r2SCAN+rVV10 with HSE06 band edges predicts that cubic SrO(100) covered by tetragonal AlInAs$_{2}$(001) [zincblende (100)] has a hole barrier from AlInAs$_{2}$ into SrO of 2.36 eV and an electron barrier from SrO into AlInAs$_{2}$ of -1.02 eV.